Calculated properties

orthorhombic GaAlN$_{2}$ (Pmn2$_{1}$), wavelength: 248, thickness: 2000, diameter: 50, bias: 3, gap: HSE06, bands: semilocal, shift: 0.74 by AMSET (on r2SCAN's bands) (remark: with an input set by hand) => electron mobility in the photodiode 1116.2 cm²/(V s)
triclinic Bi$_{4}$O$_{7}$ (P$\bar{1}$) by AMSET (on r2SCAN's bands) => electron mobility in the photodiode 9.2 cm²/(V s), hole mobility in the photodiode 2.1 cm²/(V s)